DFT results

When SnSbBS₄ [P2₁, No. 4] is calculated with r²SCAN+rVV10, the frequency of the highest phonon mode is 915 cm-1, the highest zone-center longitudinal optical phonon frequency is 915 cm-1, the average phonon frequency is 258 cm-1, the equivalent Debye temperature for the first phonon frequency moment is 495 K, the largest phonon DOS gap is 387 cm-1 and the ZPE is 48.0 meV atom⁻¹. We ran DFT (r2SCAN) on CuTh₂P₃O₁₂ [C2/c, No. 15] and found that its frequency of the highest phonon mode is 1241 cm-1, its highest zone-center longitudinal optical phonon frequency is 1241 cm-1, its average phonon frequency is 459 cm-1, its equivalent Debye temperature for the first phonon frequency moment is 880 K, its largest phonon DOS gap is 223 cm-1 and its ZPE is 85.3 meV atom⁻¹. When GaMnCu₂Se₄ [I-42m, No. 121] is calculated with DFT (r2SCAN), the frequency of the highest phonon mode is 243 cm-1, the average phonon frequency is 152 cm-1, the equivalent Debye temperature for the first phonon frequency moment is 291 K, the largest phonon DOS gap is 18 cm-1, the ZPE is 28.2 meV atom⁻¹ and the constant-volume specific heat capacity at 298 K is 0.334 J g⁻¹ K⁻¹. We ran DFT (r2SCAN) on Ho₂SiO₄Se [Pbcm, No. 57] and found that its frequency of the highest phonon mode is 1012 cm-1, its highest zone-center longitudinal optical phonon frequency is 1004 cm-1, its average phonon frequency is 369 cm-1, its equivalent Debye temperature for the first phonon frequency moment is 708 K, its largest phonon DOS gap is 236 cm-1 and its ZPE is 68.6 meV atom⁻¹.